Calculations on Na$_{2}$HgCl$_{4}$ (space group Pbam) with r2SCAN+rVV10 yield a heat of formation of -1.57 eV per atom.